Calculated properties

Within r2SCAN+rVV10, Rb2H2Se [C2/c] is found to have an E above hull of 0.0 meV/atom, a cohesive energy (E_coh) of 2.59 eV per atom and a density of 3.31 g/cm3.
Within r2SCAN meta-GGA, Na4YPu3S8 [R-3m] is found to have an effective mass of electrons of 8.40 m₀.
Al and Cu on each other's sites in Sc3Cu2Al [P4/mmm] (charge: 0) was studied in r2SCAN meta-GGA, where its ΔE for site exchange of a nearby atom pair equals 0.19 eV.
Within r2SCAN meta-GGA, Ga2WTi2 [P4/mbm] is found to have a wavelength of the reflectance dip of 620 nm and a reflectivity at the bottom of the spectral dip of 47 %.
A random mixed crystal of RhAl0.5In0.5 [Pm-3m] was studied in r2SCAN meta-GGA, where its mean nearest-neighbor Rh–Al bond distance equals 2.64 angstrom and its mean nearest-neighbor Rh–In bond distance equals 2.74 angstrom.
Cu3KSe2 [C2/m] was studied in r2SCAN + SOC (remark: The undoped crystal's own electrons and holes change the coefficient by 10 μV/K or more up to 10¹⁹ per cm³ at 600 K and up to 10²⁰ at 900 K, and the second set's often at heavier doping and lower temperature too. Those values, of which some even have their sign reversed, hang on the gap, and on giving electrons and holes the same relaxation time. r2SCAN usually makes a gap too narrow. HSE06 gives these bands a gap of 1.02 eV), where its undoped thermopower S at 300 K with relaxation time inversely proportional to the DOS equals -605 uV/K, its undoped thermopower S at 600 K with relaxation time inversely proportional to the DOS equals -299 uV/K and its undoped thermopower S at 900 K with relaxation time inversely proportional to the DOS equals -204 uV/K.
Within r2SCAN meta-GGA, IrYGe [Pnma] is found to have a density of 10.49 g/cm3, an energy above the lowest-energy combination of other phases of -34 meV/atom, a cohesive energy (E_coh) of 6.06 eV per atom and a density of states at the Fermi level of 0.32 per eV per atom.
AgRhSrP [P4/nmm] was studied in r2SCAN meta-GGA, where its hyperbolic window width equals 0.00 eV and its average interband ε₂ between 800 and 2500 nm equals 30.
Ag2RhLa [I4/mmm] was studied in r2SCAN meta-GGA, where its electric field gradient V_zz at La equals -8.25 ×10²¹ V/m², its La-site field-gradient asymmetry parameter equals 0.00, its size of the La NMR quadrupolar coupling C_Q equals 41.1 MHz, its highest NQR transition frequency for La equals 8.80 MHz, its electric field gradient V_zz at Rh equals -15.7 ×10²¹ V/m² and its Rh-site field-gradient asymmetry parameter equals 0.00.
Within r2SCAN+rVV10, CrMoSe4 [P-6m2] (at 300 K) is found to have a median v_g (heat carriers, highest-κ direction) of 2.3 km/s and a median lifetime of heat-carrying phonons along the direction of highest thermal conductivity of 27 ps.
Within HSE06 hybrid DFT, the Pb4Rb2O7 (001) surface [P-1] (Pb-terminated, with Pb and O beneath, from the bulk band edges) is found to have a VBM depth below vacuum of 6.0 eV.
IrGe [Pnma] (at 12 GPa) was studied in r2SCAN meta-GGA, where its density of states within about 0.2 eV of the Fermi energy equals 0.466 states/eV per atom.
Within r2SCAN + SOC, holes in CsDyS2 [R-3m] is found to have a peak τ-scaled power factor σS²/τ at 300 K of 7.5 ×10¹⁰ W/(m K² s), a peak τ-scaled power factor σS²/τ at 600 K of 29 ×10¹⁰ W/(m K² s) and a peak τ-scaled power factor σS²/τ at 900 K of 50 ×10¹⁰ W/(m K² s).
Within r2SCAN meta-GGA, RuYCaSrO6 [Pc] is found to have a mean atomic volume of 13 Å³ per atom.
Within r2SCAN meta-GGA, Ca3Mg4Cu2 [C2/m] is found to have a ΔH_f of 0.0 eV per atom.
Within r2SCAN+U, Ba4CeMn3P8O32 [C2/m] (remark: the magnetic order is undecided) is found to have a total magnetic moment per atom of 0.1 μ_B/atom.
Holes in Ca2N2F [C2/c] was studied in HSE06 + SOC, where its thermopower at 300 K for a doping level of 1e+18 cm⁻³ equals 0 uV/K, its thermopower at 300 K for a doping level of 1e+19 cm⁻³ equals 0 uV/K, its thermopower at 300 K for a doping level of 1e+20 cm⁻³ equals 0 uV/K and its thermopower at 300 K for a doping level of 1e+21 cm⁻³ equals 0 uV/K.
cubic potassium tantalum oxide (uniaxial strain ∥ [111]: -1%) was studied in DFT (PBEsol), where its lowest zone-center optical phonon frequency (negative if imaginary) equals 66.60 1/cm.
InPt3Ba3 [C2/m] was studied in r2SCAN meta-GGA, where its electronic density of states N(E_F) with SO coupling equals 0.45 per eV per atom.
Within r2SCAN meta-GGA, Al3Mo2Ti4 [C2/m] is found to have a ρλ along the worst axis of 21.7 ×10⁻¹⁶ Ω m².
RhCoZrHf [F-43m] was studied in r2SCAN meta-GGA, where its C11 equals 244 GPa, its C12 equals 118 GPa and its C44 equals 61.8 GPa.
Within r2SCAN meta-GGA, ZrU2Li2S6 [C2/m] is found to have a total magnetic moment per atom of 0.5 μ_B/atom.
TaTiS3Se [P3m1] was studied in rVV10, where its density of states within about 0.2 eV of the Fermi energy equals 0.448 states/eV per atom, its Hill-averaged shear modulus G_H equals 26.99 GPa, its Hill Young's modulus E_H equals 67.24 GPa, its stiffness matrix element C11 equals 135.8 GPa, its stiffness matrix element C12 equals 32.97 GPa and its stiffness matrix element C13 equals 14.94 GPa.
Within r2SCAN meta-GGA, Cu3Pd2Sr3 [Cmcm] is found to have a Pd 4d orbital occupancy per atom of 9.7, a mean energy of the filled palladium 4d states measured from the Fermi level of -2.82 eV, a Cu 3d orbital occupancy per atom of 9.9 and a mean energy of the filled copper 3d states measured from the Fermi level of -2.63 eV.
Within r2SCAN+rVV10, Ba2Ni3 [P-3m1] is found to have a particle elongation (Gibbs–Wulff construction) of 1, a particle flatness (Wulff model) of 2.12, a percentage area of the main crystallographic form in the equilibrium habit of 45 %, a ⟨γ⟩_Wulff of 0.59 J m-2, a formation energy of a 5 nm nanoparticle of 0.141 eV per atom and a sphericity of the equilibrium crystal shape of 0.86.
Within r2SCAN meta-GGA, CoZr2Hf [Pnma] is found to have a calculated SOC-corrected band gap of 0.00 eV.
Ga6Pt9Ca2 [P6/mmm] was studied in r2SCAN meta-GGA, where its hyperbolic window width equals 0.00 eV and its average interband ε₂ between 800 and 2500 nm equals 21.
Within r2SCAN+rVV10, Sr3Cs2Cl8 [C2/m] is found to have a ⟨V_Bader⟩(Cs) of 39.0 Å3, a ⟨V_Bader⟩(Sr) of 19.0 Å3 and a ⟨V_Bader⟩(Cl) of 38.0 Å3.
Within r2SCAN meta-GGA, SrPtSn2Ge [I4mm] is found to have a bulk modulus of 75 GPa.
MnRh2As [Immm] was studied in r2SCAN meta-GGA, where its ε″ (interband, 3 eV) equals 16 and its ε″ (interband, 5 eV) equals 8.5.
CuMg2 [I4/mcm] was studied in r2SCAN meta-GGA, where its C11 equals 82.7 GPa, its C12 equals 64.5 GPa, its C13 equals 35.0 GPa, its C33 equals 110 GPa, its C44 equals 33.7 GPa and its C66 equals 42.6 GPa.
Within r2SCAN meta-GGA, the (110) surface of Co3B [Pnma] (ending in CoB over 4 Co) is found to have an E_vac − E_F of 5.0 eV.